DFT results

compound; symmetry; functional; remark; magnetization M [μB/atom]
KLaTiReO6; P42/mmc; r2SCAN; -; 0.00
Ba2AsI2; C2/m, #12; r2SCAN+rVV10; -; 0.00
Ta4NiGa intermetallic; P4/mcc, #124; r2SCAN; -; 0.00
strontium samarium zirconium fluoride (SrSm2Zr4F24); P4/mmm, #123; PBE0; 4f moments left out; 0.00
cesium yttrium mercury telluride (CsYHgTe3); Cmcm, #63; r2SCAN+rVV10; -; 0.00
LaSCl (lanthanum sulfide chloride); P4/nmm, #129; r2SCAN+D4; -; 0.00
BaAg2Pb intermetallic; Pmmn, #59; r2SCAN; -; 0.00
rubidium tin vanadium oxide (RbSnVO4); P3, #143; r2SCAN+rVV10; -; 0.00
lithium strontium nickel fluoride (LiSrNiF6); C2/c, #15; r2SCAN; the magnetic order is undecided; 0.11
Sb16O23; P-42_1m, #113; r2SCAN; -; 0.00
AlCuSi2As4; I-42m, #121; HSE06; -; 0.00
yttrium tin silicide (Y3Sn2Si); C2/m, #12; r2SCAN; -; 0.00
Cu2ZnGa; Fm-3m; PBEsol; -; 0.00
Pd9SrSb2P3; P6_3/mmc, #194; r2SCAN; -; 0.00
osmium rhenium chloride (OsReCl6); P-31m, #162; r2SCAN+rVV10; -; 0.00
Tl2ZnCl4 (thallium tetrachlorozincate); P2_1/c, #14; r2SCAN+rVV10; -; 0.00
rock-salt scandium phosphide; -; r2SCAN; -; 0.00
CsCuF6; R-3m; HSE06; -; 0.00
cesium copper bromide (CsCuBr2); I-4m2, #119; r2SCAN+rVV10; -; 0.00
PdHg4; Im-3m; r2SCAN+rVV10; -; 0.00
PdCl2; R3m; PBE; -; 0.00
YPb; Cmcm; r2SCAN; -; 0.00
lithium iridium antimonide (Li6Ir3Sb); P-31m, #162; r2SCAN; -; 0.00
HfZrNi2; Amm2; r2SCAN; -; 0.00
Li4La3Sn4; Immm; r2SCAN; -; 0.00
cryolite-type GdNa3Cl6; -; PBE; -; 0.70
GaNaTeSe; Cc, #9; r2SCAN; -; 0.00
AlV2F9; P-3m1; r2SCAN+U; -; 0.00
Sr3TeO6 (strontium orthotellurate); R-3, #148; r2SCAN; -; 0.00
vanadium manganese osmium silicide (VMnOsSi); F-43m, #216; r2SCAN; -; 0.00
MgF2·3H2O; C2/m, #12; r2SCAN+D3; -; 0.00
Rb3C2N2Br; P-3m1, #164; r2SCAN; -; 0.00